| compound | space group | theory | shear modulus (Hill average) [GPa] | Young's modulus (Hill average) [GPa] | Poisson's ratio (Hill average) | longitudinal speed of sound in a polycrystal [km/s] | transverse speed of sound in a polycrystal [km/s] | elastic Debye temperature [K] |
|---|---|---|---|---|---|---|---|---|
| SrAgIn | Imm2 | PET-OMAD-S (machine-learned potential) | 17.97 | 47.20 | 0.313 | 3.200 | 1.669 | 186.2 |
| Co₃FeB₄ | #25 | MACE-MPA-0 (machine-learned potential) | 129.8 | 331.1 | 0.276 | 7.572 | 4.215 | 703.5 |